r2SCAN+rVV10 predicts that orthorhombic BaCu2S2 in Pnma, #62 has a unit cell volume of 378.6 Å³, a number of atoms in the cell of 20 and a volume per atom of 18.93 Å³. PBEsol predicts that monoclinic Ca2HfVSb4 in P2/m, #10 has a volume of the unit cell (8 atoms) of 206.6 Å³. r2SCAN+rVV10 predicts that Ag2HgSiSe4 in I-4 has a unit cell volume (Z = 2) of 407.2 Å³ and a volume per atom of 25.45 Å³. PBEsol gives scheelite-type scandium vanadate a cell volume of 247.7 Å³ and a number of atoms in the cell of 24. r2SCAN+rVV10 gives orthorhombic HfP2S6 in Fdd2, #43 a cell volume V of 1879 Å³, a number of formula units Z of 8 and a volume per atom of 26.10 Å³. r2SCAN-L predicts that tetragonal Mg3HgAg2 in P4/mmm, #123 has a volume of the unit cell of 113.8 Å³ and a number of formula units Z of 1. PET-OMat-S (machine-learned potential) predicts that tetragonal Rb2Mg2AsBi in P4mm, #99 has a unit-cell volume (6 atoms) of 200.1 Å³. MACE-MPA-0 (machine-learned potential) predicts that Sr2Pd2In in C2/c has a unit cell volume of 529.7 Å³, a number of formula units Z of 4 and a volume per atom of 26.48 Å³. HSE06 gives Zn2ZrTiN4 in Pc a cell volume (16 atoms) of 204.3 Å³. r2SCAN gives tetragonal CrZn4 in I4/m, #87 a volume of the conventional unit cell (Z = 2) of 143.6 Å³. LDA predicts that tetragonal ThGeO4 (thorium germanate) in I4_1/a, #88 has a unit cell volume (Z = 4) of 299.8 Å³. rigid-ion Morse (force field) predicts that rhombohedral ZnSnO3 (zinc metastannate) in R3m, #160 has a conventional cell volume (hexagonal axes, Z = 3) of 172.9 Å³. OFR2 gives monoclinic SrCaLaTaO6 in Cm, #8 a conventional cell volume (20 atoms) of 290.7 Å³. r2SCAN+rVV10 predicts that orthorhombic Ga2AlN3 in Imm2, #44 has a conventional cell volume of 131.9 Å³ and a number of formula units Z of 2. r2SCAN gives L12 HfAl3 in Pm-3m a volume of the conventional unit cell (Z = 1) of 66.87 Å³. r2SCAN predicts that rhombohedral La2S3 (lanthanum sesquisulfide) in R-3c, #167 has a unit-cell volume (hexagonal axes) of 894.1 Å³ and a number of atoms in the cell of 30.